Calculated properties

formula & symmetry & system & functional & spread of the absorption onset energy E$_{onset}$ between polarisations [eV] & linear absorption coefficient at a wavelength of 193 nm [per μm] & photovoltaic efficiency limit for an absorber thickness of 500 nm [%] & IPA optical dielectric constant \\
\hline
La$_2$PtO$_4$ & #64 & gap: HSE06, wavelength: 193, thickness: 500 & r²SCAN with independent particles and HSE06's gap & 0.50 & 55.31 & 7.3 & 5.77 \\